DFT results

## Sc4SeS2 (#63)
DFT (r2SCAN) results
net magnetic moment μ: 0.00 μ_B/atom

## TiCrNiAl (#216)
WC results
net magnetic moment μ: 0.35 μ_B/atom